Simulation summary

Al2NbRu3 in P4/mmm / MACE-MPA-0 (machine-learned potential) / ΔE_f -0.60 eV per atom
potassium hexafluoroantimonate in R-3 / r2SCAN+rVV10 / ΔE_f -2.82 eV per atom
Na2CaSb2 in P4/mbm / r2SCAN+rVV10 / ΔE_f -0.61 eV per atom
Ca2Pb3SbSn2 in P-4m2 / r2SCAN (remark: doubtful: it includes the strain energy of another functional's geometry) / ΔE_f -0.37 eV per atom
ErNiSb in P4/nmm / r2SCAN / ΔE_f -0.86 eV per atom
AcNbO4 in I4_1/a / r2SCAN+rVV10 / ΔE_f -3.46 eV per atom
Li2MgSiO4 in I-4 / r2SCAN / ΔE_f -2.79 eV per atom
AlF6LiMg in R3 / r2SCAN / ΔE_f -3.70 eV per atom
Cu2Fe2S3Te in C2 / r2SCAN / ΔE_f -0.41 eV per atom
Lu2IrH2 in I4/mmm / r2SCAN / ΔE_f -0.86 eV per atom
Ba15Be4O12Te7 in P-3m1 / r2SCAN / ΔE_f -2.56 eV per atom
Al3Ba in I4_1/amd / r2SCAN / ΔE_f -0.25 eV per atom